We ran r²SCAN on Cu2HgSnSe2S2 [C2] and found that its cell volume (Z = 2) is 366.7 Å³.
When Au3 Sn4 [C2/m, no. 12] is calculated with SevenNet-l3i5 (machine-learned potential), the cell volume is 347.9 Å³ and the number of atoms in the cell is 14.
We ran MACE-MPA-0 (machine-learned potential) on Cu1 Pd1 Rh6 [C2/m, no. 12] and found that its cell volume (16 atoms) is 224.2 Å³.
When Na₂NiAlF₇ weberite is calculated with r²SCAN, the cell volume (44 atoms) is 514.5 Å³.
When Al2 Ni1 Rh1 [Pmma, no. 51] is calculated with SevenNet-l3i5 (machine-learned potential), the cell volume (8 atoms) is 104.1 Å³.
We ran r²SCAN on L12 FePd₃ and found that its cell volume is 57.54 Å³ and its number of formula units Z is 1.
We ran SevenNet-l3i5 (machine-learned potential) on K4 Ni1 Se4 Zn1 [C2/m, no. 12] and found that its cell volume is 556.8 Å³, its number of atoms in the cell is 20 and its volume per atom is 27.84 Å³.
We ran r²SCAN on Ca2 Pd2 Sb1 [Fdd2, no. 43] and found that its cell volume is 922.4 Å³, its number of atoms in the cell is 40 and its volume per atom is 23.06 Å³.
When Nb1 O6 P1 Sr2 [P4/mmm, no. 123] is calculated with PBE, the cell volume (10 atoms) is 129.0 Å³.
We ran revPBE on ε-cobalt monosilicide and found that its cell volume is 88.76 Å³ and its number of atoms in the cell is 8.
We ran RPBE on C1 Mg1 Se1 Sn1 [R3m, no. 160] and found that its cell volume (hexagonal axes, Z = 3) is 279.1 Å³ and its volume per atom is 23.26 Å³.
When half-Heusler TiPtGe [F4̄3m, no. 216] is calculated with HSE06, the cell volume (12 atoms) is 208.7 Å³.
We ran r2SCAN+U on F15 Sc3 V2 [Pm, no. 6] and found that its cell volume is 323.4 Å³ and its number of formula units Z is 1.
We ran mBEEF on Ba2 O6 Sn1 Ti1 [Fm3̄m, no. 225] and found that its cell volume (Z = 4) is 539.9 Å³ and its volume per atom is 13.50 Å³.
We ran r²SCAN on Hf1 In2 O5 [Pnma, no. 62] and found that its cell volume is 409.6 Å³ and its number of formula units Z is 4.
We ran r²SCAN on C1 N1 Nb1 V1 [R3m, no. 160] and found that its cell volume (hexagonal axes) is 119.9 Å³ and its number of formula units Z is 3.
When Al1 Y1 [Pm3̄m, no. 221] is calculated with HSE06, the cell volume is 46.32 Å³, the number of atoms in the cell is 2 and the volume per atom is 23.16 Å³.
We ran PET-MAD-S 1.6 (machine-learned potential) on Ag2 Ga1 Sr2 [C2/c, no. 15] and found that its cell volume is 533.2 Å³, its number of atoms in the cell is 20 and its volume per atom is 26.66 Å³.
When cupric oxide [P4₂/mmc, no. 131] is calculated with LDA, the cell volume (4 atoms) is 41.35 Å³.
When Cs2 I6 Mn1 Ni1 [P3̄m1, no. 164] is calculated with PBE, the cell volume is 408.5 Å³ and the number of atoms in the cell is 10.
We ran r²SCAN on Sc5Ta2C6Br [R-3m] and found that its cell volume (hexagonal axes, 42 atoms) is 556.5 Å³.
When Tb6MgO6Cl8 [P-3m1] is calculated with r2SCAN+rVV10, the cell volume is 416.9 Å³ and the number of atoms in the cell is 21.
When Cs2 F6 K1 Rh1 [Fm3̄m, no. 225] is calculated with PBEsol, the cell volume (Z = 4) is 732.5 Å³.
We ran r²SCAN on N2 Na1 Re1 [P6₃/mmc, no. 194] and found that its cell volume is 83.36 Å³, its number of formula units Z is 2 and its volume per atom is 10.42 Å³.